Simulation summary

compound & space group & system & functional & result \\
\hline
HfV4Mo & F-43m & - & r2SCAN & shear modulus 25.3 GPa; E 72.7 GPa; negative ratio of transverse to axial strain 0.44; density ρ 8.79 g/cm^3; bulk modulus under hydrostatic loading 187 GPa; universal anisotropic index 0.06 \\
orthorhombic SrAu2GeS4 & I222 & - & r2SCAN and r2SCAN+rVV10 & static dielectric constant 14.2 \\
GaSbCl6 & P21/c & - & r2SCAN+SOC & valence-band spin splitting 0.00 meV; linear spin-splitting coefficient for holes 0.00 eV Å; conduction-band spin splitting 0.00 meV; spin-splitting coefficient α_CB 0.00 eV Å \\
AgCu4F8 & C2/m & - & r2SCAN & formation energy -1.56 eV/atom \\
RbMnCr2O8 & P-1 & - & r2SCAN+U & volume 15.7 Å³ per atom \\
hexagonal Sc3RhPdGa3Ge & P-6 & - & r2SCAN & per-atom electron population of the occupied Sc(3d) states 1.8; occupied Sc 3d band centre relative to E_F -2.12 eV; per-atom electron population of the occupied Rh(4d) states 8.4; occupied Rh 4d band centre relative to E_F -2.69 eV; per-atom electron population of the occupied Pd(4d) states 9.2; occupied Pd 4d band centre relative to E_F -3.86 eV \\
orthorhombic rubidium monofluorophosphate (Rb2PO3F) & Pnma & - & r2SCAN & shear modulus 11.8 GPa; E 31.2 GPa; negative ratio of transverse to axial strain 0.32; density ρ 3.52 g/cm^3; bulk modulus under hydrostatic loading 29.4 GPa; universal anisotropic index 0.84 \\
monoclinic Ca2Ni3O8 & C2/m & (1 0 0) slab, Ca termination above 4 O, from the bulk band edges & r2SCAN+U & surface electron affinity (EA) 1.92 eV \\